Computed values

Co3GeSi2 [Cmmm] was studied in DFT (PBEsol) (remark: another spin order may be lower), where its magnetic moment equals 1.57 μB per formula unit. 2H-niobium diselenide was studied in r2SCAN+rVV10, where its magnetic moment equals 0.86 μB/formula unit. strontium peroxide [Immm, #71] was studied in r2SCAN meta-GGA, where its total magnetic moment equals 0.00 μB per formula unit. Within r2SCAN meta-GGA, Fe2C [P-31m] is found to have a total spin moment per formula unit of 4.0 μB. Within DFT-LDA, CrAsSe4 [P2/m, #10] (remark: another spin order may be lower) is found to have a net moment per formula unit of 1.77 μB. Within r2SCAN meta-GGA, CuGaSeS [Cc, #9] is found to have a magnetic moment of 0.00 μB per formula unit. Within r2SCAN+rVV10, AsSeS [C2/m, #12] is found to have a total spin moment of 0.00 μB per formula unit. Within r2SCAN+rVV10, Cs2HgSnO4 (cesium mercury tin oxide) [I-4, #82] is found to have a net magnetic moment of 0.00 μB per formula unit. Within DFT-LDA, Ti3Au5 intermetallic [P4/mmm, #123] is found to have a magnetic moment of 0.00 μB/formula unit. potassium metavanadate [Pbcm, #57] was studied in r2SCAN+U, where its total magnetic moment per formula unit equals 0.00 μB. Within r2SCAN meta-GGA, CoZn intermetallic [P4/mmm, #123] is found to have a total spin moment of 0.00 μB per formula unit. KNiZn3F9 (potassium nickel zinc fluoride) [P-6c2, #188] was studied in r2SCAN meta-GGA (remark: another spin order may be lower), where its magnetic moment equals 2.00 μB/formula unit.